Crystal & Symmetry & System & Method & Surface energy [J/m²] \\
\hline
La6PtAg5 & Cmmm & (100) surface & DFT-r2SCAN & 0.8 \\
Ir4PtAl5 & P4/mmm & (110) surface, 6.2 Å film & DFT-PBEsol & 2.3 \\